{"compound": "tetragonal CuNiSn4", "space_group": "P4/mmm", "method": "AM05", "cell volume (Z = 1) [Å³]": 124.5}
{"compound": "CsBrF2", "space_group": "R-3m", "method": "HSE06 hybrid DFT", "unit-cell volume (hexagonal axes, Z = 3) [Å³]": 386.0}
{"compound": "tetragonal Ba2ZrSnO6", "space_group": "P4/mmm", "method": "r2SCAN meta-GGA", "cell volume V [Å³]": 145.2, "number of atoms in the cell": 10}
{"compound": "PdAuZnIn", "space_group": "F-43m", "method": "r2SCAN meta-GGA", "unit cell volume (16 atoms) [Å³]": 266.6}
{"compound": "CaGa2SiN4", "space_group": "I-42m", "method": "r²SCAN-L", "conventional cell volume [Å³]": 188.0, "number of formula units Z": 2}
{"compound": "rhombohedral AuIn2Sn2Sb", "space_group": "R-3m", "method": "r2SCAN meta-GGA", "volume of the unit cell (hexagonal axes, 18 atoms) [Å³]": 463.4, "volume per atom [Å³]": 25.74}
{"compound": "tetragonal indium antimonide", "space_group": "P42/mnm", "method": "r2SCAN meta-GGA", "unit-cell volume (8 atoms) [Å³]": 297.6, "volume per atom [Å³]": 37.20}
{"compound": "Sr2Rh3Mg", "space_group": "R-3m", "method": "BEEF-vdW", "volume of the conventional unit cell (hexagonal axes, 18 atoms) [Å³]": 376.9, "volume per atom [Å³]": 20.94}
{"compound": "orthorhombic MnGaB", "space_group": "Cmmm", "method": "r2SCAN meta-GGA", "volume of the conventional unit cell (Z = 4) [Å³]": 140.0, "volume per atom [Å³]": 11.67}
{"compound": "LaRu2P2", "space_group": "I4/mmm", "method": "GGA-PBE", "volume of the conventional unit cell [Å³]": 178.3, "number of formula units Z": 2}
{"compound": "orthorhombic carbon diselenide", "space_group": "Cmce", "method": "PET-OMat-S+D3(BJ) (machine-learned potential)", "remark": "doubtful: it relaxed to a cell whose proportions differ from the given one's by over 8%", "cell volume V (12 atoms) [Å³]": 339.6}
{"compound": "tetragonal Ag2CuGa2", "space_group": "I4mm", "method": "PET-OMat-S (machine-learned potential)", "unit cell volume (10 atoms) [Å³]": 163.8}
{"compound": "orthorhombic Ti2V2Cu", "space_group": "Fmmm", "method": "MACE-MPA-0 (machine-learned potential)", "conventional cell volume (20 atoms) [Å³]": 289.7, "volume per atom [Å³]": 14.49}
{"compound": "Ge5AsTe4", "space_group": "I4/mmm", "method": "r²SCAN+rVV10", "conventional cell volume [Å³]": 495.2, "number of formula units Z": 2}
{"compound": "tetragonal Ni2Pd9InSe2", "space_group": "P4/mmm", "method": "r2SCAN meta-GGA", "volume of the unit cell [Å³]": 221.2, "number of formula units Z": 1}
{"compound": "orthorhombic Sr2MnO3", "space_group": "Immm", "method": "HSE06 hybrid DFT", "unit cell volume (12 atoms) [Å³]": 178.0, "volume per atom [Å³]": 14.83}
{"compound": "orthorhombic HfZrAg", "space_group": "Immm", "method": "r2SCAN meta-GGA", "unit cell volume [Å³]": 499.9, "number of formula units Z": 8}
{"compound": "Mg3Y3Au2Cu", "space_group": "P-62m", "method": "r2SCAN meta-GGA", "cell volume V (Z = 1) [Å³]": 199.8, "volume per atom [Å³]": 22.20}
{"compound": "orthorhombic Li4BaAl", "space_group": "Cmcm", "method": "r2SCAN meta-GGA", "volume of the unit cell (Z = 4) [Å³]": 648.7, "volume per atom [Å³]": 27.03}
{"compound": "orthorhombic La4Ti2N4TeS3", "space_group": "Amm2", "method": "SevenNet-l3i5 (machine-learned potential)", "unit cell volume (28 atoms) [Å³]": 541.6, "volume per atom [Å³]": 19.34}
{"compound": "rhombohedral K2RuCl3Br3", "space_group": "R3m", "method": "GGA-PBE", "volume of the conventional unit cell (hexagonal axes, Z = 3) [Å³]": 807.7}
{"compound": "trigonal rhenium ditelluride", "space_group": "P-3m1", "method": "DFT-LDA", "unit cell volume (Z = 1) [Å³]": 70.77, "volume per atom [Å³]": 23.59}
{"compound": "hexagonal Zr2CuAs2", "space_group": "P63/mmc", "method": "GGA-PBEsol", "cell volume V [Å³]": 174.8, "number of formula units Z": 2}
{"compound": "rhombohedral BaCu3", "space_group": "R-3m", "method": "r²SCAN+SOC", "volume of the conventional unit cell (hexagonal axes) [Å³]": 255.8, "number of atoms in the cell": 12}
{"compound": "trigonal Sn3Ge2Si7", "space_group": "P3m1", "method": "r²SCAN+SOC", "unit cell volume (12 atoms) [Å³]": 287.8}
{"compound": "trigonal ordered Sn0.25Si0.25Ge0.5", "space_group": "P3m1", "method": "GGA-PBE", "volume of the unit cell (4 atoms) [Å³]": 103.1}
{"compound": "tetragonal PtNiSi2", "space_group": "P4mm", "method": "SevenNet-l3i5 (machine-learned potential)", "remark": "doubtful: it relaxed to a cell whose proportions differ from the given one's by over 8%", "volume of the conventional unit cell [Å³]": 52.18, "number of atoms in the cell": 4}
{"compound": "cubic Ni3SnN", "space_group": "Pm-3m", "method": "SevenNet-l3i5 (machine-learned potential)", "unit-cell volume (Z = 1) [Å³]": 59.42}
{"compound": "tetragonal La2Cu4GeSb3", "space_group": "P-4m2", "method": "MACE-MPA-0 (machine-learned potential)", "unit cell volume [Å³]": 212.0, "number of atoms in the cell": 10}
{"compound": "trigonal Ba2SnTe3", "space_group": "P-3m1", "method": "HSE06 hybrid DFT", "unit cell volume [Å³]": 239.3, "number of formula units Z": 1}
{"compound": "orthorhombic Hg3SeTe2", "space_group": "Imm2", "method": "SevenNet-0 (machine-learned potential)", "unit-cell volume [Å³]": 420.3, "number of atoms in the cell": 12}
{"compound": "tetragonal Cd5SeTe4", "space_group": "I-4m2", "method": "MACE-MPA-0 (machine-learned potential)", "volume of the unit cell [Å³]": 708.2, "number of formula units Z": 2}